Calculated properties

## Sr2Pd6InGe (No. 12)
DFT (r2SCAN) results
rigidity modulus: 28.1 GPa
tensile modulus: 74.5 GPa
Poisson's ratio: 0.33
density: 7.62 g/cm³
incompressibility K: 66.8 GPa
AU: 0.62